At the r2SCAN shifted to the HSE06 gap level, Ca2MgAl2Si3O12 in P1 shows a refractive index at 589 nm (at 45° from a) of 1.68, a refractive index at 589 nm (at 46° from c) of 1.69 and a refractive index at 589 nm (another way at 45° from a) of 1.70. At the r2SCAN shifted to the HSE06 gap level, Cs2 F5 Na1 O1 Ru1 in I4mm, #107 shows a refractive index at 589 nm (across c) of 1.61 and a refractive index at 589 nm (along c) of 1.77. According to r2SCAN+rVV10 shifted to the HSE06 gap, Ac1 K3 Pm2 Se6 in C2/m, #12 has a refractive index at 589 nm (perpendicular to the ab plane) of 2.28, a refractive index at 589 nm (along b) of 2.45 and a refractive index at 589 nm (along a) of 2.45. According to r2SCAN shifted to the HSE06 gap, As1 O5 V1 in Pna21, #33 has a refractive index at 589 nm (along a) of 2.25, a refractive index at 589 nm (along b) of 2.30 and a refractive index at 589 nm (along c) of 2.24. According to r2SCAN+rVV10 shifted to the HSE06 gap, K1 P1 S2 Se1 in Immm, #71 has a refractive index at 589 nm (along a) of 2.44, a refractive index at 589 nm (along b) of 2.29 and a refractive index at 589 nm (along c) of 2.50. According to r2SCAN shifted to the HSE06 gap, Na2AlSi3O8(OH) in P-1 has a refractive index at 589 nm (at 40° from a) of 1.51, a refractive index at 589 nm (at 48° from c) of 1.51 and a refractive index at 589 nm (at 38° from b) of 1.54. According to r2SCAN shifted to the HSE06 gap, Ag1 F6 Rb1 Tl1 in C2, #5 has a refractive index at 589 nm (at 36° from c) of 1.45, a refractive index at 589 nm (at 39° from a) of 1.56 and a refractive index at 589 nm (along b) of 1.59. According to r2SCAN shifted to the HSE06 gap, RaSr2OsO6(O2) in P2/m has a refractive index at 589 nm (along b) of 2.42, a refractive index at 589 nm (perpendicular to the ab plane) of 2.61 and a refractive index at 589 nm (along a) of 3.04. According to r2SCAN shifted to the HSE06 gap, Th(CO3)2 in C2/c has a refractive index at 589 nm (at 3° from c) of 1.71, a refractive index at 589 nm (along b) of 1.80 and a refractive index at 589 nm (nearly perpendicular to the bc plane) of 1.86. At the r2SCAN shifted to the HSE06 gap level, Cr1 N3 Sr3 in Cmcm, #63 shows a refractive index at 589 nm (along a) of 2.09, a refractive index at 589 nm (along b) of 3.22 and a refractive index at 589 nm (along c) of 3.08. According to r2SCAN+rVV10 shifted to the HSE06 gap, Rb4Hg3Cl10 in I4/mmm has a refractive index at 589 nm (across c) of 1.97 and a refractive index at 589 nm (along c) of 1.96. According to r2SCAN shifted to the HSE06 gap, Cs1 I1 O6 Sn1 in P312, #149 has a refractive index at 589 nm (across c) of 1.75 and a refractive index at 589 nm (along c) of 1.71. At the r2SCAN shifted to the HSE06 gap with spin–orbit coupling level, Ac1 Na1 O2 in I41/amd, #141 shows a refractive index at 589 nm (across c) of 1.86 and a refractive index at 589 nm (along c) of 1.91. At the r2SCAN shifted to the HSE06 gap with spin–orbit coupling level, Na6 O6 U1 in R-3, #148 shows a refractive index at 589 nm (across c) of 1.75 and a refractive index at 589 nm (along c) of 1.77. At the r2SCAN+U shifted to the HSE06 gap level, B1 Ca1 O5 W1 in C2/c, #15 shows a refractive index at 589 nm (along c) of 2.31, a refractive index at 589 nm (perpendicular to the bc plane) of 2.16 and a refractive index at 589 nm (along b) of 2.21. At the r2SCAN shifted to the HSE06 gap level, Rb2LaHgF8 in P-1 shows a refractive index at 589 nm (at 43° from b) of 1.50, a refractive index at 589 nm (at 38° from c) of 1.75 and a refractive index at 589 nm (at 48° from b) of 1.78.